crystal  symmetry  system  theory  remark  result
orthorhombic Ti5Si  Cmmm  -  r2SCAN  -  ωp 2.32 eV; root-mean-square Fermi velocity 2.19 ×10⁵ m/s; ρλ 21.7 ×10⁻¹⁶ Ω m²; lowest plasma frequency ωp 1.69 eV; largest intraband plasma frequency 2.70 eV; ρ × λ (best axis) 17.1 ×10⁻¹⁶ Ω m²
monoclinic Na8Ga2O7  P21/c  N incorporated on the O sublattice, Wyckoff 4e, x = 0.4, y = 0.7, z = 0.72  r²SCAN with HSE06 band edges  -  ZPL energy for hole capture by the -1 charge state 2.43 eV; reorganization energy for hole capture by the q = -1 defect 1.04 eV; mean phonon energy ħω for hole capture at q = -1 47 meV; lower bound on the HR factor for hole capture at charge -1 22.3; classical activation barrier to radiationless hole capture at a centre of charge -1 0.46 eV; peak photon energy emitted if hole capture by the -1 charge state is radiative 1.39 eV
C14H12CuN6NiO2  C2/c  -  HSE06  -  calculated energy band gap 3.84 eV
AgCuHgGeS4  I-4  interstitial H  r²SCAN with HSE06 band edges  -  (+/0) CTL above the VBM 1.03 eV; (+/0) CTL below the CBM 0.01 eV
orthorhombic Y2GeSi2  Immm  -  HSE06  without LO-TO splitting  highest-frequency Γ mode without LO–TO splitting 399 cm^-1
rhombohedral Mg2Pd3In2  R-3m  -  r2SCAN  -  volume 18.5 Å³/atom
Cu4MgNiGa2S8  I-4m2  -  r2SCAN  -  modulus of rigidity 26 GPa; E 70 GPa
β-TaON  P21/c  Si incorporated on the N sublattice, growth conditions most conducive to defect formation  r²SCAN with HSE06 band edges  -  formation energy E_f of the defect with charge 0 for a Fermi level at the top of the valence band 6.98 eV